crystal & space group & functional & result \\
\hline
barium rhodium silicide BaRhSi & Pnma & r2SCAN meta-GGA & share of sunlight that a flat surface absorbs 59 %; plasmonic quality −ε1/ε2 at 633 nm 0.00; reflectance at 633 nm 39 %; transmittance of daylight through a film 10 nm thick 46 %; contrast of the reflectance between polarisations at 633 nm 21 points; mean ε2 of the transitions between bands from 800 to 2500 nm 16.8 \\
LiCdGa & P63/mmc & r2SCAN meta-GGA & share of sunlight that a flat surface absorbs 27 %; plasmonic quality −ε1/ε2 at 300 nm 2.00; reflectance at 300 nm 76 %; transmittance of daylight through a film 10 nm thick 18 % \\
barium zinc germanide BaZnGe & P6$_3$/mmc & r2SCAN+rVV10 & share of sunlight that a flat surface absorbs 57 %; plasmonic quality −ε1/ε2 at 633 nm 0.00; reflectance at 633 nm 47 % \\
Li5Sb4 & I4/mmm & r2SCAN+rVV10 & share of sunlight that a flat surface absorbs 27 %; plasmonic quality −ε1/ε2 at 555 nm 5.22; reflectance at 555 nm 70 %; contrast of the reflectance between polarisations at 555 nm 74 points \\
lead tin telluride PbSnTe$_4$ & P-3m1 & r2SCAN+rVV10 & share of sunlight that a flat surface absorbs 41 %; plasmonic quality −ε1/ε2 at 300 nm 1.37; ratio of the second-greatest to the greatest of the three principal plasma energies 0.98 \\
thorium iron silicide ThFe$_2$Si$_2$ & I4/mmm & r2SCAN meta-GGA & share of sunlight that a flat surface absorbs 47 %; transmittance of daylight through a film 200 nm thick 0.0 %; reflectance at 633 nm 50 %; plasmonic quality −ε1/ε2 at 633 nm 0.00; contrast of the reflectance between polarisations at 633 nm 11 points \\
tantalum selenide Ta$_2$Se$_3$ & P2$_1$/m & r2SCAN meta-GGA & share of sunlight that a flat surface absorbs 60 %; transmittance of daylight through a film 200 nm thick 0.0 %; reflectance at 633 nm 35 %; plasmonic quality −ε1/ε2 at 633 nm 0.00; contrast of the reflectance between polarisations at 633 nm 2 points \\
LiRuSn$_4$ intermetallic & I4/mcm & r2SCAN meta-GGA & share of sunlight that a flat surface absorbs 46 %; plasmonic quality −ε1/ε2 at 250 nm 0.70; reflectance at 250 nm 61 %; transmittance of daylight through a film 10 nm thick 17 % \\
lithium strontium magnesium phosphide LiSr$_2$Mg$_7$P$_2$ & P4/nmm & r2SCAN meta-GGA & share of sunlight that a flat surface absorbs 28 %; plasmonic quality −ε1/ε2 at 532 nm 1.34; reflectance at 532 nm 68 %; transmittance of daylight through a film 10 nm thick 44 %; contrast of the reflectance between polarisations at 532 nm 9 points; ratio of the second-greatest to the greatest of the three principal plasma energies 1 \\
CaPdAg intermetallic & Pnma & r2SCAN meta-GGA & share of sunlight that a flat surface absorbs 39 %; plasmonic quality −ε1/ε2 at 633 nm 0.66; reflectance at 633 nm 60 %; transmittance of daylight through a film 10 nm thick 42 % \\
ScPdGa intermetallic & Pnma & r2SCAN meta-GGA & share of sunlight that a flat surface absorbs 42 %; plasmonic quality −ε1/ε2 at 633 nm 0.22; reflectance at 633 nm 52 %; transmittance of daylight through a film 10 nm thick 34 %; contrast of the reflectance between polarisations at 633 nm 12 points; mean ε2 of the transitions between bands from 800 to 2500 nm 28.0 \\
ThRu2SiC & Cmcm & r2SCAN meta-GGA & share of sunlight that a flat surface absorbs 47 %; plasmonic quality −ε1/ε2 at 532 nm 0.00; reflectance at 532 nm 49 %; transmittance of daylight through a film 10 nm thick 23 %; contrast of the reflectance between polarisations at 532 nm 11 points; ratio of the second-greatest to the greatest of the three principal plasma energies 0.71 \\